[isotropic Eliashberg theory in r2SCAN] Y3AlSi5 (I4_1md), spin-orbit: if heavy: r2SCAN-based isotropic Migdal–Eliashberg critical temperature corrected for spin-orbit interaction where applicable = 5.4 K
[Eliashberg theory (on r2SCAN's linear response, with PBEsol's spin-orbit correction)] MgIr3O8 (Cmmm), spin-orbit: if heavy: r2SCAN-based isotropic Migdal–Eliashberg critical temperature corrected for spin-orbit interaction where applicable = 0.0 K, anisotropic Eliashberg Tc with the r2SCAN functional (incl. SOC correction, if any) = 0.0 K, electron-phonon coupling constant = 0.25, electron-phonon-coupling-weighted log-average phonon energy = 46.0 meV, Sommerfeld coefficient γ (r2SCAN, SOC-corrected where applicable) = 16.44 mJ/(mol K²), electron–phonon coupling constant times mean square phonon energy (r2SCAN, including any spin–orbit correction) = 832 meV²